DFT results

cubic N1 Ni4 (P-43m) / DFT (PBE) / unit cell volume (Z = 1): 54.38 Å³
rhombohedral Ge1 Si6 Sn1 (R3m) / PET-MAD-S 1.6 (machine-learned potential) / unit cell volume (hexagonal axes): 530.0 Å³ / number of formula units Z: 3
BeI2 (I41/acd) / r2SCANh / unit cell volume (96 atoms): 3419 Å³
monoclinic ordered In0.5Ga0.25Al0.25Sb0.75P0.25 (Cm) / r2SCAN+D3(BJ) / unit cell volume: 466.9 Å³ / number of atoms in the cell: 16
Ra2IBr3 (Pmn21) / r2SCAN+rVV10 / unit cell volume: 452.5 Å³ / number of atoms in the cell: 12
hexagonal Co6 Ge1 Si5 Ti1 (P-6m2) / DFT (PBE) / unit cell volume (Z = 1): 155.5 Å³
trigonal Ca1 P2 Zn2 (P-3m1) / DFT (PBEsol) / unit cell volume (5 atoms): 92.76 Å³ / volume per atom: 18.55 Å³
B1 InN / DFT-LDA / unit cell volume: 100.0 Å³ / number of atoms in the cell: 8